Computed values

ZnCu$_2$GeSe$_2$S$_2$ in Pmn2$_1$, orthorhombic (gap: HSE06, wavelength: 589, thickness: 500) was studied in r²SCAN, where its theoretical Kane energy at the minimum direct band gap equals 1.15 eV.

Within r2SCAN+rVV10, Al$_2$BeSiN$_4$ in Pc, monoclinic is found to have a theoretical Kane energy at the minimum direct band gap of 4.67 eV.